First-principles data

Compound & Space group & Functional & Unit-cell volume [Å³] & Number of atoms in the cell \\
\hline
Mo4S3SeTe4 & P3m1 & rev-vdW-DF2 & 259.6 & 12 \\